Computed values

compound & space group & theory & elongation of the equilibrium crystal habit & Wulff shape flatness & area-averaged γ of the equilibrium crystal shape (ECS) [J/m²] & ΔE$_{f}$ (5 nm particle) [eV atom⁻¹] & Wadell sphericity of the Wulff polyhedron \\
\hline
CoNi$_{2}$ & Immm & r²SCAN & 1.02 & 1 & 2.40 & 0.192 & 0.93 \\